Q: What does r2SCAN+U shifted to the HSE06 gap give for AcCoF6 (C2/m)?
A: The index of refraction along b at a wavelength of 589 nm is 1.62, the refractive index at 589 nm nearly normal to the ab plane is 1.64 and the refractive index n at 5° from [100] (λ = 589 nm) is 1.71.

Q: What does DFT (r2SCAN) give for monoclinic CoNi$_3$Pd (P2$_1$/m)?
A: The Co 3d contribution to N(E$_F$) in states per eV per Co atom is 1.07, the Ni 3d contribution to N(E$_F$) in states per eV per Ni atom is 1.27 and the Pd 4d contribution to N(E$_F$) in states per eV per Pd atom is 0.58.

Task: estimate the DFT (r2SCAN) result for hexagonal HfCoGa (P$\bar{6}$2m).
Answer: crystal density 11.27 g/cc, decomposition energy ΔE$_d$ (compound minus competing phases) -7 meV/atom, E$_{coh}$ 5.16 eV/atom and N(E$_F$) 0.58 per eV per atom

Task: estimate the DFT (r2SCAN) result for CaCoNiAs2 (I-4m2).
Answer: μ$_{0M}$ 0.25 T and spin polarisation P(E$_F$) 0.0 %

Q: What does DFT (r2SCAN) give for cubic ZnSc$_2$Se$_4$ (Fd$\bar{3}$m) (temperature: 300 K)?
A: The Λ$_{median}$ of heat-carrying phonons is 100 nm, the median heat-carrier speed is 2.4 km s⁻¹ and the median relaxation time τ of the heat carriers is 33 ps.

Task: estimate the DFT (r2SCAN) result for monoclinic Na$_2$HgThS$_4$ (P2/m).
Answer: hole mass along the b-axis 0.52 m_e, effective hole mass along a direction tilted 7° from the normal to the b–c plane 2.6 m_e and hole effective mass at 7° from the c axis 8.4 m_e

Q: What does r2SCAN+rVV10 give for rhombohedral Zn$_2$In$_2$S$_5$ (R3m)?
A: The calculated bandgap in the monolayer limit is 0.00 eV.

Q: What does r2SCAN+rVV10 give for orthorhombic LaVP$_2$ (Pcca)?
A: The crystal density is 5.10 g/cc, the decomposition energy ΔE$_d$ (compound minus competing phases) is 83 meV/atom, the E$_{coh}$ is 5.36 eV/atom and the N(E$_F$) is 0.25 per eV per atom.